Crystal & Symmetry & Method & Remark & Result \\
\hline
cesium rubidium gold bromide Cs$_{3}$RbAuBr$_{3}$ & Amm2 & r2SCAN+D4 & - & mean electronic relative permittivity 2.711; long-wavelength refractive index (mean over directions) 1.646 \\
Sc-Pt-Ga compound Sc$_{4}$PtGa$_{3}$ & Amm2 & DFT (r2SCAN) & the magnetic order is undecided & largest atomic moment 0.10 μB; magnetisation 0.04 T; size of the spin polarisation at Fermi level 23 %; lead of parallel spins over the best other order 1 meV per magnetic atom \\